First-principles data

| Formula | Space group | Functional | Remark | Result |
|---|---|---|---|---|
| ordered W0.4Mo0.6Se2 | Cm | PET-OMAD-S+D3(BJ) (machine-learned potential) | - | unit cell volume 560.3 Å³; number of atoms in the cell 30 |
| As2FeGaRb | I-4m2 | r²SCAN | - | conventional cell volume (Z = 2) 241.2 Å³ |
| Ag2H | P-3m1 | LDA | - | unit-cell volume (Z = 1) 34.96 Å³ |
| BiGeSbSe4 | R3m | LDA | - | unit-cell volume (hexagonal axes, Z = 3) 524.6 Å³ |
| CoHf2Ta2Zr | I-4m2 | SevenNet-0 (machine-learned potential) | doubtful: it relaxed to a cell whose proportions differ from the given one's by over 8% | volume of the unit cell (24 atoms) 457.5 Å³ |
| rutile-type CrO2 | - | PET-OMat-S (machine-learned potential) | - | unit-cell volume 59.93 Å³; number of formula units Z 2 |
| TiZrGe | Cmcm | PBEsol | - | volume of the unit cell 214.4 Å³; number of atoms in the cell 12 |
| AlPbRh4Sc2 | P4/mmm | HSEsol | - | cell volume 123.5 Å³; number of formula units Z 1 |